First-principles data

| Crystal | Symmetry | Case | Functional | Remark | ΔH_f [eV/atom] |
|---|---|---|---|---|---|
| In₄PAs₂Sb | P-4m2, tetragonal | - | TPSS | - | -0.1 |
| La2Au4InGa3 | P-4m2 | - | r2SCAN | - | -0.7 |
| IrPtAl₂ | R-3m, rhombohedral | 2/2 SL | PBEsol | - | -0.9 |
| MgPdZn₂Ga | Cmcm, orthorhombic | - | r2SCAN | - | -0.4 |
| Y2Ni3IrAs4 | P-4m2 | - | r2SCAN | - | -0.8 |
| Ga₂Se₅ | I4/m, tetragonal | - | r2SCAN | - | -0.5 |
| BiGeRuO₇ | P2₁, monoclinic | - | r2SCAN+rVV10 | - | -1.2 |
| NiHfS3 | P3m1 | - | r2SCAN+rVV10 | - | -1.3 |
| As5P3 | P1 | - | vdW-DF2 | - | 0.0 |
| Sc₃ZrSn | P2₁/m, monoclinic | - | r2SCAN | - | -0.4 |
| K₂Ce(PO₄)₂ | P2₁/c, monoclinic | - | r2SCAN | - | -2.8 |
| LuPt8 | I4/mmm | - | r2SCAN | - | -0.5 |
| V₂Ni₆Pd | C2/m, monoclinic | - | r2SCAN | - | -0.2 |
| Al₅P₃Se₃ | Pmm2, orthorhombic | - | HSE06 | - | -0.8 |
| TaCoIr | Pmma, orthorhombic | - | r2SCAN | - | -0.4 |
| YHf₂N₃ | Immm, orthorhombic | - | r2SCAN | - | -1.9 |
| Ga₃AlNAs₃ | Amm2, orthorhombic | - | r2SCAN | - | -0.3 |
| C₇H₉ClN₄O₄S | P-1, triclinic | - | r2SCAN+rVV10 | - | -0.1 |
| BeZn₃S₄ | I-42m, tetragonal | - | PET-OMat-S (machine-learned potential) | - | -0.9 |
| Zr₂Zn₁₆Al | R3m, rhombohedral | - | r2SCAN | - | -0.2 |
| In₄Te₃S | P6₃mc, hexagonal | - | r2SCAN+rVV10 | - | -0.5 |
| MgZnZr₂Rh₂ | Imma, orthorhombic | - | LDA | doubtful: it includes the strain energy of another functional's geometry | -0.5 |
| SnSiF6 | C2/c | - | r2SCAN | - | -3.0 |
| KPr(SeO4)2 | P21/c | - | r2SCAN | - | -1.7 |
| Ti2GaSi | P21 | - | r2SCAN | - | -0.7 |
| C₂₆H₁₈N₈O₆ | P-1, triclinic | - | r2SCAN+rVV10 | - | -0.1 |
| CeP₅ | P2₁/m, monoclinic | - | HSE06 | doubtful: it includes the strain energy of another functional's geometry | -0.7 |
| Co4Zn3 | I4/mmm | - | r2SCAN | - | 0.0 |
| LiNbO3-type magnesium metastannate | - | - | r2SCAN | - | -2.3 |
| Ti₂Nb₃Co₅ | P4/mmm, tetragonal | - | rVV10 | doubtful: it includes the strain energy of another functional's geometry | -0.2 |
| Ca₁₁Cu₄In₉ | Cmmm, orthorhombic | - | r2SCAN | - | -0.4 |
| MoFe3Ir12 | P4/mmm | - | r2SCAN | - | -0.2 |